| Formula | Method | Remark | cv (harmonic, 500 K) [J/g·K] | cv (harmonic, 600 K) [J/g·K] |
|---|---|---|---|---|
| a-HfYON (25.3 at.% Hf, 12.4 at.% Y, 48.6 at.% O and 13.7 at.% N) | r2SCAN+rVV10 | a learned potential made the glass | 0.341 | 0.352 |